Calculated properties

orthorhombic MnPtGe (manganese platinum germanide) (Pnma)
functional: r2SCAN
net magnetisation: 0.00 μB per formula unit

rhombohedral LiCdRe₃N₆ (lithium cadmium rhenium nitride) (R3)
functional: r2SCAN
magnetic moment: 0.00 μB per formula unit